First-principles data

Calculations on YAlGe (space group P-6m2) with r²SCAN+D3(BJ)-ATM (remark: doubtful) yield a basal-plane Drude plasma energy ħω_p of 2.258 eV and an out-of-plane (c-axis) ρλ product of 49.83 10⁻¹⁶ Ω m².